Simulation summary

- NaYSiO4 [Pnma]: DFT (r2SCAN) spontaneous polarization 0.0 μC cm⁻²